half-Heusler TiNiSn (F-43m) | r²SCAN with spin–orbit coupling | split-off energy Δ_so 0.027 eV | spin splitting ΔE_VB 0.00 meV | conduction-band spin splitting 4 meV | spin-splitting parameter α of the conduction band 0.17 eV Å
Hf2ZrSe6 (C2/m) | r²SCAN with spin–orbit coupling | split-off energy Δ_so 0.51 eV | spin splitting ΔE_VB 0.00 meV | valence-band spin-splitting coefficient α 0.00 eV Å | conduction-band spin splitting 0.00 meV | spin-splitting parameter α of the conduction band 0.00 eV Å
cubic Ba2ScAsO6 (Fm-3m, No. 225) | r²SCAN with spin–orbit coupling | split-off energy Δ_so 0.018 eV | spin splitting ΔE_VB 0.00 meV | valence-band spin-splitting coefficient α 0.00 eV Å | conduction-band spin splitting 0.00 meV | spin-splitting parameter α of the conduction band 0.00 eV Å